DFT results

Q: What does r2SCAN+U give for SrUCl6 [R-3]?
A: The electron density-of-states effective mass is 23 m_0, the N$_{C}$ (300 K) is 2.8e+21 cm⁻³, the energy of the next same-spin conduction band above the lowest conduction band is 0.00 eV, the separation between the spin-up and spin-down conduction band minima is 0.91 eV, the m$_{h}$* is 24 m_0 and the hole DOS mass m$_{dh}$ is 13 m_0.

Task: estimate the Boltzmann equation in PET-OMat, on a structure that the potential relaxed and DFT didn't result for HgAu$_{3}$V$_{10}$Nb$_{2}$ [Pmmm] (temperature: 300).
Answer: average phonon linewidth as a percentage of frequency at 300 K from a BTE calculation with a machine learning potential (MLP) 0.86 %, wave-like tunneling fraction of κ$_{L}$ at 300 K from the Boltzmann transport equation with a machine learning potential 4.03 %, fraction of the scattering of heat-carrying phonons arising from four-phonon (4ph) processes at 300 K in a Boltzmann transport calculation with a machine learning interatomic potential (MLIP) 9.1 % and phonon MFP at 50% of cumulative κ$_{L}$ at 300 K from the Boltzmann transport equation with an MLIP 22.5 nm

Task: estimate the r2SCAN-L result for GaTi$_{3}$B$_{4}$ [Pmmm] (remark: doubtful: it includes the strain energy of another functional's geometry).
Answer: E$_{f}$ -0.84 eV/atom

Q: What does DFT (r2SCAN) give for NiSi$_{2}$P$_{3}$ [Imm2] (+2% uniaxial strain along [100])?
A: The mean atomic volume is 17.3 Å³/atom.

Q: What does DFT (r2SCAN) give for Zn$_{3}$IrY$_{3}$ [C2/m]?
A: The mean atomic volume is 21.8 Å³/atom.

Q: What does DFT (PBEsol) give for an IrRu$_{5}$Ti$_{6}$(0 0 1) slab [Immm] (12.9 Å film)?
A: The work function φ is 4.56 eV.

Task: estimate the DFT (r2SCAN) result for Ga$_{2}$Mg$_{6}$Ca [P4/mmm].
Answer: avg. Bader vol. (Ca) 16.0 Å^3, avg. Bader vol. (Mg) 17.2 Å^3 and avg. Bader vol. (Ga) 42.6 Å^3

Q: What does DFT (r2SCAN) give for a V$_{5}$C$_{2}$(1 1 1) slab [C2/m]?
A: The work function φ is 3.49 eV.